Compound	Method	Remark	Result
P63/mmc Tl(10-10) on I4/mcm SrS2(112)	r2SCAN+rVV10 with HSE06 band edges	this method failed a lab check: a barrier's change between two metals on one substrate	Φ$_{Bn}$ 1.12 eV; Φ$_{Bp}$ 1.26 eV
amorphous Nb$_{0.6}$Dy$_{0.4}$O$_{2.1}$ gate dielectric on 4H-SiC	r2SCAN with hybrid band edges	a learned potential made the glass; this method failed a lab check: barrier for electrons; 4f levels left out	conduction band lineup (insulator measured from the semiconductor) -0.291 eV
ZnS (001) contacted by VSi$_2$	r2SCAN with HSE06 band edges	this method failed a lab check: a barrier's change between two contacts on one III–V crystal; this method failed a lab check: a barrier's change between two nitrides or other such compounds on Si or Ge	Φ$_{Bn}$ 1.25 eV; Φ$_{Bp}$ 2.11 eV
Fm-3m TiC(100) on P4/nmm LaOBr(001)	r2SCAN+rVV10 with HSE06 band edges	this method failed a lab check: a barrier's change between two metals on one substrate	Φ$_{Bn}$ 1.35 eV; Φ$_{Bp}$ 3.67 eV